GeO6Si2 (C2, No. 5) was studied in PET-OMAD-S (machine-learned potential), where its unit-cell volume equals 235.7 Å³ and its number of atoms in the cell equals 18.

Within r2SCAN+rVV10, Ta2TeW (P4/nmm, No. 129) is found to have a unit-cell volume (Z = 2) of 159.7 Å³ and a volume per atom of 19.96 Å³.

AuMg2Sc2 (I4/mmm, No. 139) was studied in DFT-LDA, where its unit-cell volume equals 201.7 Å³ and its number of atoms in the cell equals 10.

layered hexagonal aluminum nitride was studied in MACE-MPA-0+D3(BJ) (machine-learned potential), where its unit-cell volume (4 atoms) equals 38.67 Å³ and its volume per atom equals 9.667 Å³.

Within r2SCAN+rVV10, S6TiW2 (P-6m2, No. 187) is found to have a unit-cell volume (Z = 1) of 171.3 Å³.

Within DFT (r2SCAN), CoMn7 (Im-3m, No. 229) is found to have a unit-cell volume (16 atoms) of 223.7 Å³.

Within r2SCAN0, calcium tungsten oxide (I41/a, No. 88) is found to have a unit-cell volume (24 atoms) of 307.9 Å³.

MoSe4V (P-6m2, No. 187) was studied in rVV10, where its unit-cell volume equals 127.8 Å³ and its number of atoms in the cell equals 6.

MnSe3Ta (P21/m, No. 11) was studied in rVV10, where its unit-cell volume equals 212.9 Å³ and its number of atoms in the cell equals 10.

Within DFT (r2SCAN), Ba2O7SrTi2 (I4/mmm, No. 139) is found to have a unit-cell volume (24 atoms) of 332.9 Å³.

Within PET-OMat-S (machine-learned potential), MgNbFe2 (Fm-3m) is found to have a unit-cell volume (16 atoms) of 219.8 Å³.

Within DFT (r2SCAN), Ta2ZnAl3 (P63/mmc) is found to have a unit-cell volume (12 atoms) of 182.4 Å³.

Within DFT (PBEsol), STO (R-3c, No. 167) is found to have a unit-cell volume (hexagonal axes, Z = 6) of 352.8 Å³.

Within DFT (r2SCAN), AlHo (Cmcm, No. 63) is found to have a unit-cell volume (Z = 4) of 191.7 Å³.

Au4CuHf4Ta (P4/n, No. 85) was studied in DFT (PBE), where its unit-cell volume (20 atoms) equals 375.4 Å³.

AuB2Hf2 (Cmmm, No. 65) was studied in DFT (PBEsol), where its unit-cell volume (Z = 2) equals 134.5 Å³.

BrFSn (Pnma, No. 62) was studied in vdW-DF-cx, where its unit-cell volume (12 atoms) equals 284.8 Å³ and its volume per atom equals 23.73 Å³.

Within HSEsol, AuBa24In15P32 (P1, No. 1) is found to have a unit-cell volume (72 atoms) of 2102 Å³.

MgPtO3 (Cmcm) was studied in PET-OMAD-S (machine-learned potential), where its unit-cell volume equals 201.8 Å³ and its number of formula units Z equals 4.

Within optB88-vdW, S5Sn2Te3W2 (P1, No. 1) (remark: doubtful: the cells may differ in a second way, such as a distortion that only some of them made, so their differences needn't come from the stated change) is found to have a unit-cell volume (12 atoms) of 309.5 Å³.

calcium magnesium silicide (Pnma, No. 62) was studied in PET-OMat-S+D3(BJ) (machine-learned potential), where its unit-cell volume (Z = 4) equals 262.0 Å³.

O8SiSn3 (C2/m, No. 12) was studied in PET-OMat-S (machine-learned potential), where its unit-cell volume equals 272.2 Å³ and its number of formula units Z equals 2.

As2Ba2Cd (Cmc21, No. 36) was studied in MACE-MPA-0 (machine-learned potential), where its unit-cell volume (20 atoms) equals 669.3 Å³.

Ba3Al2Se6 (I4/mmm) was studied in DFT (PBEsol), where its unit-cell volume (22 atoms) equals 623.1 Å³.

Within DFT (r2SCAN), Pd3Pt3Ti2 (P63/mmc, No. 194) is found to have a unit-cell volume of 238.2 Å³ and a number of atoms in the cell of 16.

GeSi (Imm2, No. 44) was studied in DFT-LDA, where its unit-cell volume equals 247.3 Å³ and its number of formula units Z equals 6.

Within DFT (r2SCAN), Ca2GaInO5 (Cmc21, No. 36) is found to have a unit-cell volume of 463.0 Å³ and a number of atoms in the cell of 36.

Al6As4PSb (Pmm2, No. 25) was studied in OFR2, where its unit-cell volume equals 279.4 Å³ and its number of atoms in the cell equals 12.

Ga4LiPt2 (R-3m, No. 166) was studied in DFT (r2SCAN), where its unit-cell volume (hexagonal axes, Z = 3) equals 327.4 Å³ and its volume per atom equals 15.59 Å³.

Within r2SCAN+rVV10, hexagonal Na3Bi (P63/mmc) is found to have a unit-cell volume of 242.2 Å³ and a number of formula units Z of 2.

Within DFT (r2SCAN), Co3Fe (I4/mmm, No. 139) is found to have a unit-cell volume of 176.9 Å³, a number of formula units Z of 4 and a volume per atom of 11.06 Å³.

Within HSE06+D3(BJ), Mo3S4Se2TaTe2 (P3m1, No. 156) is found to have a unit-cell volume of 227.5 Å³, a number of atoms in the cell of 12 and a volume per atom of 18.96 Å³.